Task: estimate the r2SCAN+rVV10 result for CsSb4O6I (P6/mmm).
Answer: energy above the convex hull 36 meV atom⁻¹, cohesion energy 4.01 eV atom⁻¹, mass per unit volume 5.04 g/cc and formation energy with SOC -1.460 eV atom⁻¹

Task: estimate the r2SCAN+rVV10 result for CsIn2Sn2Br7 (Imm2, no. 44).
Answer: energy above the convex hull 75 meV atom⁻¹, cohesion energy 2.92 eV atom⁻¹, mass per unit volume 4.35 g/cc and formation energy with SOC -0.962 eV atom⁻¹

Q: What does DFT-r2SCAN give for Ba3Cu2O5 (Immm, no. 71)?
A: The energy above the convex hull is 26 meV atom⁻¹, the cohesion energy is 4.84 eV atom⁻¹ and the mass per unit volume is 6.33 g/cc.

Q: What does DFT-r2SCAN give for Ho3Ga2 (I4/mcm, no. 140)?
A: The energy above the convex hull is 0.0 meV atom⁻¹ and the mass per unit volume is 8.64 g/cc.

Q: What does r2SCAN+rVV10 give for LiSrSeI (R-3m, no. 166)?
A: The energy above the convex hull is 51 meV atom⁻¹, the cohesion energy is 3.76 eV atom⁻¹, the mass per unit volume is 4.06 g/cc and the formation energy with SOC is -1.818 eV atom⁻¹.

Task: estimate the r2SCAN+U result for La2Mn2O7 (Fd-3m).
Answer: energy above the convex hull 80 meV atom⁻¹ and mass per unit volume 6.10 g/cc

Task: estimate the r2SCAN+U result for LiBi2MnO6 (R3, no. 146).
Answer: energy above the convex hull 63 meV atom⁻¹, mass per unit volume 8.00 g/cc and formation energy with SOC -1.497 eV atom⁻¹

Task: estimate the r2SCAN+rVV10 result for PrTeCl (P4/nmm, no. 129) (remark: 4f levels left out).
Answer: energy above the convex hull 0.0 meV atom⁻¹, mass per unit volume 6.09 g/cc and formation energy with SOC -2.223 eV atom⁻¹

In the lab, SrTiO3 (perovskite, Pm-3m) shows a density of 5.12 g/cm³ (from unit-cell volume).
Q: What does DFT-r2SCAN give for SrTiO3 (P21/m)?
A: The energy above the convex hull is 82 meV atom⁻¹, the cohesion energy is 6.37 eV atom⁻¹ and the mass per unit volume is 3.73 g/cc.

Task: estimate the DFT-r2SCAN result for Li2Nb3Cl9 (C2/m, no. 12).
Answer: energy above the convex hull 25 meV atom⁻¹, cohesion energy 4.11 eV atom⁻¹ and mass per unit volume 2.83 g/cc

Q: What does r2SCAN+U give for NaMnPdO4 (Imma, no. 74)?
A: The energy above the convex hull is 73 meV atom⁻¹ and the mass per unit volume is 4.96 g/cc.

Task: estimate the DFT-r2SCAN result for Rb3KTl2F6 (C2/m, no. 12).
Answer: energy above the convex hull 20 meV atom⁻¹, cohesion energy 3.57 eV atom⁻¹, mass per unit volume 5.27 g/cc and formation energy with SOC -2.500 eV atom⁻¹

In the lab, Co2Ge3O8 (ordered spinel, P4332) shows a density of 5.51 g/cm³ (X-ray density).
Q: What does r2SCAN+U give for Co2Ge3O8 (C2/m)?
A: The energy above the convex hull is 44 meV atom⁻¹ and the mass per unit volume is 5.66 g/cc.

Q: What does r2SCAN+rVV10 give for Y6PtI10 (P-1, no. 2)?
A: The energy above the convex hull is 0.0 meV atom⁻¹, the cohesion energy is 4.26 eV atom⁻¹, the mass per unit volume is 5.29 g/cc and the formation energy with SOC is -1.502 eV atom⁻¹.

Task: estimate the r2SCAN+rVV10 result for K3TaBr8 (P63mc, no. 186).
Answer: energy above the convex hull 48 meV atom⁻¹, cohesion energy 3.39 eV atom⁻¹, mass per unit volume 3.99 g/cc and formation energy with SOC -1.479 eV atom⁻¹

Q: What does r2SCAN+U give for Rb4Mg3MnF12 (Im-3m)?
A: The energy above the convex hull is 2 meV atom⁻¹ and the mass per unit volume is 4.19 g/cc.

Q: What does DFT-r2SCAN give for LuAg5F8 (I-4, no. 82)?
A: The energy above the convex hull is 11 meV atom⁻¹, the cohesion energy is 3.91 eV atom⁻¹ and the mass per unit volume is 7.68 g/cc.

Task: estimate the DFT-r2SCAN result for BaSiTeO6 (P-31c, no. 163).
Answer: energy above the convex hull 18 meV atom⁻¹, cohesion energy 5.18 eV atom⁻¹, mass per unit volume 5.14 g/cc and formation energy with SOC -2.281 eV atom⁻¹

Task: estimate the DFT-r2SCAN result for Sr4Al6O12Te (I-43m).
Answer: energy above the convex hull 0.0 meV atom⁻¹, cohesion energy 6.06 eV atom⁻¹, mass per unit volume 3.33 g/cc and formation energy with SOC -3.225 eV atom⁻¹

Task: estimate the DFT-r2SCAN result for LaAcN2 (R-3m, no. 166).
Answer: energy above the convex hull 22 meV atom⁻¹, cohesion energy 5.65 eV atom⁻¹, mass per unit volume 8.22 g/cc and formation energy with SOC -1.390 eV atom⁻¹

Task: estimate the DFT-r2SCAN result for Li2(UO2)3(P2O7)2 (P-1, no. 2).
Answer: energy above the convex hull 0.0 meV atom⁻¹, cohesion energy 5.89 eV atom⁻¹, mass per unit volume 4.72 g/cc and formation energy with SOC -2.803 eV atom⁻¹

Task: estimate the r2SCAN+rVV10 result for Rb2MnSe2 (Ibam).
Answer: energy above the convex hull 0.0 meV atom⁻¹, cohesion energy 3.39 eV atom⁻¹ and mass per unit volume 3.96 g/cc

Task: estimate the r2SCAN+U result for Mg2CrTa2O8 (P-1, no. 2).
Answer: energy above the convex hull 63 meV atom⁻¹, mass per unit volume 6.62 g/cc and formation energy with SOC -2.967 eV atom⁻¹

Q: What does r2SCAN+U+rVV10 give for PbInCrCl6 (P312)?
A: The energy above the convex hull is 84 meV atom⁻¹, the mass per unit volume is 3.72 g/cc and the formation energy with SOC is -1.206 eV atom⁻¹.

Q: What does r2SCAN+rVV10 give for Ca2SnSe4 (Pnma, no. 62)?
A: The energy above the convex hull is 37 meV atom⁻¹, the cohesion energy is 4.16 eV atom⁻¹, the mass per unit volume is 4.07 g/cc and the formation energy with SOC is -1.486 eV atom⁻¹.

Q: What does DFT-r2SCAN give for Mg4TiN4 (P-1, no. 2)?
A: The energy above the convex hull is 34 meV atom⁻¹, the cohesion energy is 4.58 eV atom⁻¹ and the mass per unit volume is 3.13 g/cc.

Q: What does r2SCAN+rVV10 give for Cs3GeSe3 (C2/c)?
A: The energy above the convex hull is 0.0 meV atom⁻¹, the cohesion energy is 3.28 eV atom⁻¹ and the mass per unit volume is 4.56 g/cc.

Task: estimate the r2SCAN+U result for NiAl2GeO6 (R3).
Answer: energy above the convex hull 38 meV atom⁻¹ and mass per unit volume 5.18 g/cc

Q: What does r2SCAN+U give for NaSr2CrF8 (P21/c)?
A: The energy above the convex hull is 0.0 meV atom⁻¹ and the mass per unit volume is 4.03 g/cc.

Task: estimate the r2SCAN+rVV10 result for Fr2Rb3H5 (C2/m).
Answer: energy above the convex hull 21 meV atom⁻¹, mass per unit volume 4.02 g/cc and formation energy with SOC -0.239 eV atom⁻¹

Task: estimate the r2SCAN+U result for RbFeP3O9 (P1, no. 1).
Answer: energy above the convex hull 0.0 meV atom⁻¹ and mass per unit volume 2.81 g/cc

Task: estimate the DFT-r2SCAN result for LiAlGe (F-43m).
Answer: energy above the convex hull 0.0 meV atom⁻¹, cohesion energy 3.37 eV atom⁻¹ and mass per unit volume 3.33 g/cc